First-principles data

r²SCAN+U predicts that Cr1 Mo1 O8 Sr4 [C2/m] (evaluated at temperature T = 600 K) has a cubic-to-harmonic force ratio in percent at classical thermal displacements of 21, a 4ph percentage of the scattering rate of heat-carrying modes of 16 and a tunnelling contribution as a percentage of thermal conductivity of 20.

r²SCAN+U predicts that Cr1 K1 O7 V2 [P2/c] (evaluated at temperature T = 600 K) has a cubic-to-harmonic force ratio in percent at classical thermal displacements of 21, a 4ph percentage of the scattering rate of heat-carrying modes of 20 and a tunnelling contribution as a percentage of thermal conductivity of 27.

DFT-r2SCAN gives Ba1 O6 Te1 Zr1 [P-31c] (evaluated at temperature T = 600 K) a cubic-to-harmonic force ratio in percent at classical thermal displacements of 20, a 4ph percentage of the scattering rate of heat-carrying modes of 14 and a tunnelling contribution as a percentage of thermal conductivity of 17.

DFT-r2SCAN gives Fe1 La3 Mn1 S7 [P6_3] (evaluated at temperature T = 600 K) a cubic-to-harmonic force ratio in percent at classical thermal displacements of 26, a 4ph percentage of the scattering rate of heat-carrying modes of 11 and a tunnelling contribution as a percentage of thermal conductivity of 31.

DFT-r2SCAN predicts that MgGaON [Pca21] (at 600 K) has a cubic-to-harmonic force ratio in percent at classical thermal displacements of 23, a 4ph percentage of the scattering rate of heat-carrying modes of 7 and a tunnelling contribution as a percentage of thermal conductivity of 2.

DFT-r2SCAN predicts that PdSe [P42/m] (at 300 K) has a cubic-to-harmonic force ratio in percent at classical thermal displacements of 17, a 4ph percentage of the scattering rate of heat-carrying modes of 12 and a tunnelling contribution as a percentage of thermal conductivity of 2.

r²SCAN+rVV10 predicts that Bi1 K2 Sc1 Te4 [P2/m] (evaluated at temperature T = 300 K) has a cubic-to-harmonic force ratio in percent at classical thermal displacements of 23, a 4ph percentage of the scattering rate of heat-carrying modes of 10 and a tunnelling contribution as a percentage of thermal conductivity of 7.

DFT-r2SCAN gives tolovkite (IrSbS) (evaluated at temperature T = 600 K) a cubic-to-harmonic force ratio in percent at classical thermal displacements of 16, a 4ph percentage of the scattering rate of heat-carrying modes of 6 and a tunnelling contribution as a percentage of thermal conductivity of 1.

r²SCAN+U predicts that Gd3 Mo1 O7 [P2_12_12_1] (evaluated at temperature T = 300 K) has a cubic-to-harmonic force ratio in percent at classical thermal displacements of 15, a 4ph percentage of the scattering rate of heat-carrying modes of 12 and a tunnelling contribution as a percentage of thermal conductivity of 38.

r²SCAN+U predicts that Fe1 Mg14 O16 Sr1 [Pmmm] (evaluated at temperature T = 300 K) has a cubic-to-harmonic force ratio in percent at classical thermal displacements of 12 and a 4ph percentage of the scattering rate of heat-carrying modes of 20.

r²SCAN+rVV10 gives ordered InSb0.125As0.875 [F-43m] (evaluated at temperature T = 600 K) a cubic-to-harmonic force ratio in percent at classical thermal displacements of 25 and a 4ph percentage of the scattering rate of heat-carrying modes of 31.

r²SCAN+rVV10 predicts that ytterbium oxide chloride [R-3m] (evaluated at temperature T = 300 K) has a cubic-to-harmonic force ratio in percent at classical thermal displacements of 15, a 4ph percentage of the scattering rate of heat-carrying modes of 4 and a tunnelling contribution as a percentage of thermal conductivity of 0.00.